According to r²SCAN, LaCo2SiP in I4mm has a magnetisation μ0M of 0.23 T and a degree of spin polarisation at the Fermi energy of -5 %.
At the r²SCAN level, La2Ni9Sb in Cmmm shows a magnetisation μ0M of 0.071 T and a degree of spin polarisation at the Fermi energy of -42 %.